{"compound": "Zr2Ir2Ga", "space_group": "No. 71", "method": "DFT-r2SCAN", "small-sphere absorption in water over the 400–700 nm range [μm²/μm³]": 14, "small-sphere absorption in water over the 700–1350 nm range [μm²/μm³]": 5.1}
{"compound": "La2Pt4Zn3Ge", "space_group": "P-4m2", "method": "DFT-r2SCAN", "electric field gradient Vzz at La [×10²¹ V/m²]": 2.16, "size of the La NMR quadrupolar coupling CQ [MHz]": 10.8, "frequency of the uppermost La NQR line [MHz]": 2.30, "electric field gradient Vzz at Ge [×10²¹ V/m²]": -0.78, "asymmetry parameter of the electric field gradient at Ge": 0.00}
{"compound": "β-RbCuC2", "method": "DFT-HSE06", "reciprocal of the direction-averaged inverse hole effective mass [m_0]": 1.021}
{"compound": "Li2RaSe2", "space_group": "I4/mmm", "method": "DFT-r2SCAN", "calculated spin-orbit-corrected direct band-gap energy [eV]": 2.34}
{"compound": "wurtzite GaN", "space_group": "No. 186", "system": "As_N-Li_i", "method": "DFT-HSE06", "pair binding energy (p-type limit, EF = Ev, positive = bound) [eV]": -0.10, "pair binding energy (EF = Ev + Eg/2, positive = bound) [eV]": 0.29, "pair binding energy (n-type limit, EF = Ec, positive = bound) [eV]": 0.29, "pair binding energy (neutral pair from neutral constituents, positive = bound) [eV]": 0.29}
{"compound": "Mg4ZnS5", "space_group": "P21", "method": "r²SCAN, averaged at 300 K, over all directions", "average effective mass of holes [m_0]": 1.50}
{"compound": "Mg14ZnAl", "space_group": "P-6m2", "method": "DFT-r2SCAN", "remark": "metallic, and in good metals electrons carry most of the heat", "K/μ": 1.86, "longitudinal sound velocity vL [km s⁻¹]": 5.93, "shear wave velocity [km s⁻¹]": 3.32, "average sound speed v_avg [km s⁻¹]": 3.70, "Debye temperature θD [K]": 396, "κ_min [W/m-K]": 0.91}
{"compound": "SrCoRuO5", "space_group": "No. 15", "method": "r²SCAN+U", "conduction-band effective mass along c [m_0]": 0.64, "effective mass of electrons normal to the (100) plane [m_0]": 2.1, "electron mass parallel to the b-axis [m_0]": 4.6}
{"compound": "La3CuGeS7", "space_group": "No. 173", "system": "Ge_La", "method": "r²SCAN with HSE06 band edges", "zero-phonon line for electron capture in charge state 0 [eV]": 2.06, "relaxation energy for electron capture in charge state 0 [eV]": 0.36, "mean phonon energy of the q → q − 1 electron-capture transition with q = 0 [meV]": 22, "lower limit on the Huang–Rhys factor for electron capture by a center of charge 0": 16.1, "classical barrier for nonradiative electron capture in the 0 charge state [eV]": 2.01, "photoluminescence peak energy for radiative recombination of a conduction-band electron with the defect in charge state 0 [eV]": 1.70}
{"compound": "La2Sn2O7 pyrochlore", "system": "uniaxial strain ∥ [001]: -1%", "method": "revTPSS", "average electron effective mass [m_0]": 0.33}
{"compound": "Ni6BP2", "space_group": "No. 189", "method": "DFT-r2SCAN", "mean Bader basin volume V_Bader of Ni [Å^3]": 9.5, "mean Bader basin volume V_Bader of B [Å^3]": 7.7, "mean Bader basin volume V_Bader of P [Å^3]": 12.4}
{"compound": "LaMn2Ge2N", "space_group": "No. 65", "system": "-2% (001) biaxial strain", "method": "DFT-r2SCAN", "DOS within ~0.4 eV of EF [states/eV per atom]": 0.457, "maximum phonon frequency at Γ (simulation cell) [cm^-1]": 537.0, "highest spin magnetic moment among all atomic sites [μB]": 2.980, "E_strained − E_unstrained [meV per atom]": 8.818, "mean biaxial stress (tension positive) [GPa]": -4.744}
{"compound": "La2MnIr3", "space_group": "No. 166", "method": "DFT-r2SCAN", "distance between the nearest manganese and iridium atoms [Å]": 2.63, "distance between the nearest lanthanum and iridium atoms [Å]": 3.04}
{"compound": "MnCdS2", "space_group": "P-4m2", "method": "DFT-HSE06", "remark": "not the ground state", "total magnetic moment per atom [Bohr magnetons per atom]": 1.25}
{"compound": "Sb3O6TeCl", "space_group": "Cm", "method": "r²SCAN+rVV10 shifted to the HSE06 gap", "absorption threshold for vertical transitions at α = 1 μm⁻¹ [eV]": 4.34, "calculated onset energy in excess of the band gap Eg [eV]": 0.54, "absorption threshold for vertical transitions at α = 10 μm⁻¹ [eV]": 4.64, "α_direct at λ = 589 nm [per μm]": 0.00, "photovoltaic efficiency limit of a 0.5 μm film from direct optical transitions [%]": 0.0}
{"compound": "(110)-oriented Tl2HgBr4 surface", "space_group": "No. 12", "system": "film thickness 8.4 Å", "method": "AM05", "specific surface energy [J/m2]": 0.13}
{"compound": "Li12Al13O26", "space_group": "No. 2", "system": "v_O^{0}", "method": "DFT-r2SCAN", "vacancy-induced Δμ_tot [μB]": 0.00}
{"compound": "Mo2RhNi", "space_group": "No. 47", "method": "DFT-r2SCAN", "lowest zone-center optical phonon frequency (negative if imaginary) [cm^-1]": 129.6}
{"compound": "TaWS3Se", "space_group": "Pm", "system": "sheet, 3 layers", "method": "r²SCAN+D3(BJ)", "cleavage energy [J/m2]": 0.50}
{"compound": "Lu7YO12", "space_group": "No. 24", "system": "at a temperature of 300 K", "method": "DFT-r2SCAN", "phonon frequency at 50% of cumulative κ_lat (grain size 100 nm) [cm^-1]": 66, "phonon frequency at 90% of cumulative κ_lat (grain size 100 nm) [cm^-1]": 135}
{"compound": "Y2NiCu", "space_group": "No. 38", "method": "DFT-r2SCAN", "dimensionless electron–phonon coupling (EPC) strength λ": 0.32, "relative contribution of the three lowest phonon branches to λ [%]": 41, "Tc [K]": 0.00, "Tc (anisotropic) [K]": 0.00, "γ (with electron-phonon mass enhancement) [mJ/(K² mol of formula units)]": 7.3, "spin-summed Fermi-level DOS [per eV per atom]": 0.59}
{"compound": "Fe8O9", "space_group": "No. 2", "method": "r²SCAN+U", "volume [Å³/atom]": 10.5}
{"compound": "MgCdZn3S5", "space_group": "R3m", "system": "+2% biaxial strain in the (0001) plane, other dimensions held", "method": "DFT-PBEsol", "static εr": 9.3}
{"compound": "SrSn4Se8", "space_group": "No. 166", "system": "at a temperature of 300 K", "method": "r²SCAN+rVV10", "remark": "metallic, and in good metals electrons carry most of the heat; the lattice part leaves out scattering by electrons, so may be too high", "lattice contribution to the thermal conductivity parallel to a [W/m-K]": 1.4, "b-axis lattice thermal conductivity [W/m-K]": 1.4, "lattice thermal conductivity κl in the c direction [W/m-K]": 0.69}
{"compound": "MgNi4B4", "space_group": "No. 86", "method": "DFT-r2SCAN", "small-sphere absorption in water over the 400–700 nm range [μm²/μm³]": 20, "small-sphere absorption in water over the 700–1350 nm range [μm²/μm³]": 6.3}
{"compound": "Tm2AlSi2", "space_group": "Immm", "method": "DFT-r2SCAN", "interband ε2 at 0.5 eV": 23, "interband ε2 at 0.75 eV": 17, "interband ε2 at 1 eV": 16, "interband ε2 at 1.25 eV": 16, "interband ε2 at 1.5 eV": 21, "interband ε2 at 2 eV": 20}
{"compound": "NiAuZn2", "space_group": "No. 139", "method": "DFT-r2SCAN", "interband ε2 at 0.5 eV": 27, "interband ε2 at 0.75 eV": 22, "interband ε2 at 1 eV": 17, "interband ε2 at 1.25 eV": 14, "interband ε2 at 1.5 eV": 13, "interband ε2 at 2 eV": 12}
{"compound": "Na5LiMn2(CO3)2(PO4)2", "space_group": "No. 6", "method": "r²SCAN+U", "volume [Å³/atom]": 11.7}
{"compound": "BeCdSi2As4", "space_group": "No. 82", "method": "DFT-HSE06", "volume [Å³/atom]": 21.3}
{"compound": "film of Au(111) on NiSi(111)", "method": "r²SCAN+rVV10", "work of separation [J/m2]": 2.33, "W_adh (upper limit 2 × metal surface energy) [J/m2]": 2.33, "interfacial separation [Å]": 1.83}
{"compound": "CaAlGeF", "space_group": "No. 129", "method": "DFT-r2SCAN", "effective mass of holes in the a–b plane [m_0]": 0.22}
{"compound": "C11H12ClO4P", "space_group": "No. 2", "method": "r²SCAN+rVV10", "convex hull distance ΔE_hull [meV per atom]": 237, "atomisation energy per atom [eV atom⁻¹]": 4.80, "density [g/cm3]": 1.61}